Simulation summary

Q: What does r²SCAN give for AgCo3CrSe5 in R3m?
A: The total spin moment is 0.00 μB/formula unit.

Task: estimate the PBE+U result for Ba₂Co₂O₅ in #15.
Answer: total spin moment 0.00 μB/formula unit

Task: estimate the r²SCAN result for Pd₆CoPtNi₄ in #38 (remark: another spin order may be lower).
Answer: total spin moment 8.10 μB/formula unit

Task: estimate the r²SCAN+rVV10 result for KLiHfS₃ in #63.
Answer: total spin moment 0.00 μB/formula unit

Task: estimate the r²SCAN result for Rb2CuTaSe4 in Fddd.
Answer: total spin moment 0.00 μB/formula unit

Q: What does r²SCAN+rVV10 give for HgZnSeS in #160?
A: The total spin moment is 0.00 μB/formula unit.

Q: What does r²SCAN give for Bi₆WO₁₂ in #148?
A: The total spin moment is 0.00 μB/formula unit.

Q: What does r²SCAN+U give for MnCl (manganese monochloride) in #194?
A: The total spin moment is 0.00 μB/formula unit.

Task: estimate the r²SCAN+rVV10 result for Fe₃InSn₂ in #191.
Answer: total spin moment 0.00 μB/formula unit

Q: What does r²SCAN give for MgGa₂SiAs₄ in #121?
A: The total spin moment is 0.00 μB/formula unit.

Q: What does HSE06+D3 give for Ga₂GeTe in #122?
A: The total spin moment is 0.00 μB/formula unit.

Task: estimate the r²SCAN result for RbNiBO₃ in #19.
Answer: total spin moment 0.00 μB/formula unit

Task: estimate the GGA-PBE result for δ-ZrH2 in Fm-3m.
Answer: total spin moment 0.00 μB/formula unit

Task: estimate the r²SCANh result for LiAu₃Ga₄S₈ in #26.
Answer: total spin moment 0.00 μB/formula unit

Q: What does r²SCAN+SOC give for Cr₂Ru in #164 (remark: doubtful; another spin order may be lower)?
A: The total spin moment is 2.11 μB/formula unit.

Q: What does HSE give for La2TiO5 in C2/c?
A: The total spin moment is 0.00 μB/formula unit.